Computed values

Task: estimate the r²SCAN result for Mg₂Zr₂C [R3̄m, #166].
Answer: density of states at the Fermi level 0.41 per eV per atom

Q: What does r²SCAN give for Ni4Cu2Zn [C2/m]?
A: The per-atom electron population of the occupied Ni(3d) states is 8.9, the occupied Ni 3d band centre relative to E_F is -1.79 eV, the per-atom electron population of the occupied Cu(3d) states is 9.8, the occupied Cu 3d band centre relative to E_F is -3.09 eV, the per-atom electron population of the occupied Zn(3d) states is 10 and the occupied Zn 3d band centre relative to E_F is -7.44 eV.

Task: estimate the r²SCAN result for BaGa4Ge3 [P4/mmm].
Answer: EFG tensor eigenvalue V_zz for Ba -3.04 ×10²¹ V/m², EFG asymmetry parameter η at the Ba site 0.00, magnitude of the Ba quadrupole coupling constant 17.3 MHz, Ba NQR frequency ν_NQR (highest line) 8.66 MHz, EFG tensor eigenvalue V_zz for Ga -6.62 ×10²¹ V/m² and EFG asymmetry parameter η at the Ga site 0.31

Q: What does r2SCAN+rVV10 give for Ti₂SbSe₆ [C2/m, #12]?
A: The average partial charge on titanium by Bader partitioning is 1.72 e, the average partial charge on antimony by Bader partitioning is 1.17 e and the average partial charge on selenium by Bader partitioning is -0.77 e.

Task: estimate the LDA result for TiSn₂S₆ [C2/m, #12].
Answer: mean atomic volume 20 Å3/atom

Task: estimate the PBEsol+DMFT at 600 K with a fixed double counting result for Ta2NbC2 [C2/c].
Answer: minimum of the magnetic-ion character at the VBM and at the CBM (DMFT, 0 if gapless or if the gap is set by a wide band) 0.00 %

Q: What does r²SCAN give for GeSi3O8 [P3221] (at 300 K)?
A: The cubic anharmonic force as a percentage of the harmonic force at classical thermal displacements is 13, the percentage share of four-phonon interactions in the scattering of heat-conducting phonons is 29 and the percentage of lattice thermal conductivity from wave-like tunnelling is 14.

Q: What does MACE-MPA-0 (machine-learned potential) give for Ba₂BiSb₃ [C2/m, #12] (remark: doubtful)?
A: The incompressibility is 37 GPa.

Task: estimate the BEEF-vdW result for Cd₂Zn₂Se₃Te [P3m1, #156].
Answer: mean atomic volume 29 Å3/atom

Task: estimate the PBEsol result for LaNiRhSn2 [P4/nmm].
Answer: formation enthalpy -0.7 eV atom⁻¹

Q: What does the RPA on formation and cohesion (on r2SCAN's orbitals) give for silver tantalate [R3̄c, #167]?
A: The ΔE_f^RPA is -2.20 eV atom⁻¹ and the RPA cohesive energy is 5.83 eV atom⁻¹.

Q: What does HSE06 give for Ge substituting for P in AgIn3P2Te2 [P-4m2] (12.5% Ge) (remark: doubtful: differences from other cells or methods may come from unequal k-meshes, smearings or other settings)?
A: The calculated widest band gap in the vicinity of the Fermi level is 0.627 eV.

Q: What does r²SCAN give for Zr₆Ru₅Al₇ [P6₃/mcm, #193]?
A: The ε_2^inter(0.5 eV) is 77, the ε_2^inter(0.75 eV) is 55, the ε_2^inter(1 eV) is 39, the ε_2^inter(1.25 eV) is 37, the ε_2^inter(1.5 eV) is 32 and the ε_2^inter(2 eV) is 23.

Task: estimate the r2SCAN + spin-orbit coupling result for positive charge carriers (holes) in cotunnite-type calcium dihydride.
Answer: peak thermoelectric power factor per relaxation time at room temperature 15 ×10¹⁰ W/(m K² s), peak thermoelectric power factor per relaxation time at 600 K 33 ×10¹⁰ W/(m K² s) and peak thermoelectric power factor per relaxation time at 900 K 49 ×10¹⁰ W/(m K² s)

Task: estimate the r²SCAN result for Ni₃In₂Se₂ shandite.
Answer: ε_2^inter(3 eV) 13 and ε_2^inter(5 eV) 7.5

Task: estimate the r2SCAN+rVV10 result for ZrBi₄ [I4̄2m, #121].
Answer: width of the hyperbolic region 0.00 eV and average interband dielectric loss factor ε″ over the 800–2500 nm band 45